DFT results

At the DFT-PBEsol level, Sr2PbGe2 (space group Cmmm, No. 65) shows a cell volume V (Z = 2) of 281.1 Å³.
According to HSEsol, CrAl15Sb12As4 (space group R3m, No. 160) has a cell volume V (hexagonal axes, Z = 3) of 2610 Å³.